Simulation summary

According to r2SCAN, orthorhombic iron oxychloride (space group Pmmn, #59) (remark: in its own antiferromagnetic order) has a total magnetic moment per formula unit of 0.00 μB. At the r2SCAN level, tetragonal Ca₂ScAsS₂ (space group I4/mmm, #139) shows a net moment of 0.00 μB/formula unit. According to r2SCAN, monoclinic Gd₂RuO₅ (space group C2/c, #15) has a magnetic moment of 0.00 μB per formula unit. According to PBEsol, tetragonal Ba₂CuTeO₆ (space group I4/mmm, #139) (remark: other calculations of this phase find no net moment) has a net magnetic moment of 0.88 μB per formula unit. At the r2SCAN level, orthorhombic MnPtZn₂ (space group Pmmn, #59) shows a magnetic moment of 0.00 μB per formula unit. At the r2SCAN level, tetragonal MnFe₂PdNi₈ (space group P4mm, #99) (remark: another spin order may be lower) shows a total magnetic moment per formula unit of 16.13 μB. At the r²SCAN+U level, monoclinic Mn₃Cr(PO₄)₄ (space group Pm, #6) shows a total magnetic moment of 1.00 μB per formula unit. According to r2SCAN, trigonal Hf₂MoWFe₈ (space group P3m1, #156) (remark: another spin order may be lower) has a net moment m per formula unit of 16.74 μB. According to r2SCAN, tetragonal LaMnPtGe₂ (space group I4̄m2, #119) has a total magnetic moment of 0.00 μB per formula unit. According to PBEsol, MgCo4O8 (space group R3m) (remark: other calculations of this phase find no net moment) has a total spin moment per formula unit of 6.00 μB. At the r2SCAN level, tetragonal PrPdGa₃ (space group I4̄m2, #119) (remark: 4f moments left out) shows a magnetic moment of 0.00 μB/formula unit. At the optB86b-vdW level, InSb2Te4 (space group R-3m) shows a magnetic moment of 0.00 μB/formula unit. At the r2SCAN level, LiSbSe2 (space group C2/c) shows a net magnetic moment of 0.00 μB/formula unit. At the r²SCAN+U level, monoclinic Fe₄W₂O₉ (space group Cc, #9) (remark: the magnetic order is undecided) shows a total magnetic moment per formula unit of 0.00 μB. According to AM05, monoclinic Y₂VFeO₂Se₄ (space group C2/m, #12) (remark: another spin order may be lower) has a magnetic moment per formula unit of 2.57 μB. According to r2SCAN, La3SnN (space group Pm-3m) has a magnetic moment of 0.00 μB/formula unit.